{"formula": "Ga1 In1 Se2", "sg": "R3m", "xc": "PBE+D4", "volume of the unit cell (hexagonal axes) [Å³]": 322.1, "number of atoms in the cell": 12}
{"formula": "CsCl-type TaW", "xc": "PET-OMat-S (machine-learned potential)", "volume of the unit cell (2 atoms) [Å³]": 34.16}
{"formula": "Au1 In4 Pt1 Y2", "sg": "Amm2", "xc": "r²SCAN", "volume of the unit cell [Å³]": 357.1, "number of atoms in the cell": 16}
{"formula": "Sr4Al3Ga3", "sg": "Amm2", "xc": "PBEsol", "volume of the unit cell [Å³]": 563.7, "number of formula units Z": 2}
{"formula": "Cl6 Ir1 K1 Rb2", "sg": "I4/m", "xc": "HSE06", "volume of the unit cell (20 atoms) [Å³]": 594.2}
{"formula": "BaLu2S4", "sg": "Fd-3m", "xc": "r2SCAN+D3(BJ)-ATM", "volume of the unit cell [Å³]": 1586, "number of atoms in the cell": 56}
{"formula": "C49 ZrSi₂", "xc": "HSE06", "volume of the unit cell (12 atoms) [Å³]": 198.6}
{"formula": "He", "sg": "Fm-3m", "xc": "r2SCAN+D3(BJ)", "remark": "doubtful: two programs disagree under rVV10", "volume of the unit cell [Å³]": 162.2, "number of atoms in the cell": 4}
{"formula": "B2 Nb1 Ta1", "sg": "P4/mmm", "xc": "HSE06", "volume of the unit cell [Å³]": 48.10, "number of atoms in the cell": 4, "volume per atom [Å³]": 12.02}
{"formula": "Ca1 Fe1 O1 Te1", "sg": "P2₁/m", "xc": "HSE06", "volume of the unit cell [Å³]": 165.6, "number of atoms in the cell": 8}
{"formula": "Sr6N3Cl2F", "sg": "P-3m1", "xc": "HSE06", "volume of the unit cell [Å³]": 259.3, "number of atoms in the cell": 12}
{"formula": "Cs1 F6 Fe3 O6 Se2", "sg": "P3̄m1", "xc": "r2SCAN+U", "volume of the unit cell [Å³]": 275.6, "number of atoms in the cell": 18}